- Al4V8CN3 (P-3m1): r2SCAN density ρ 5.07 g/cm³
- Sc4Ta3C7 (R-3m): PBEsol density ρ 8.28 g/cm³, decomposition energy (negative if stable) 48 meV/atom, D(E_F) 0.22 per eV per atom
- RuTeSe (Pbca): r2SCAN density ρ 8.37 g/cm³, decomposition energy (negative if stable) 17 meV/atom, cohesive energy per atom 4.14 eV atom⁻¹
- Cd2ZnSTe2 (I-4m2): PBEsol density ρ 5.547 g/cm³, mean NN distance 2.595 Å, cell parameter a 4.338 Å, cell parameter along the c axis 18.38 Å, mean distance d_avg of the 4 nearest atoms from the Zn site 2.628 Å
- K2SeSO5 (P1): HSE06 density ρ 2.524 g/cm³, mean NN distance 1.839 Å, cell parameter a 5.024 Å, unit-cell edge length b 5.354 Å, cell parameter along the c axis 7.247 Å, average distance from the K site to its first coordination shell 2.921 Å
- FeMn2MgC (P4/mmm): r2SCAN density ρ 5.30 g/cm³
- Zn3RhSr3 (C2/m): r2SCAN density ρ 4.91 g/cm³, decomposition energy (negative if stable) 19 meV/atom, cohesive energy per atom 2.47 eV atom⁻¹, D(E_F) 0.62 per eV per atom
- Pd5ScGe2 (Immm): PBEsol density ρ 9.327 g/cm³, mean NN distance 2.487 Å, cell parameter a 3.566 Å, unit-cell edge length b 7.237 Å, mean distance d_avg of the 20 nearest atoms from the Sc site 3.350 Å